First-principles data

NiVF7 (P-1)
functional: r2SCAN+U
net magnetic moment: 0.00 μB per atom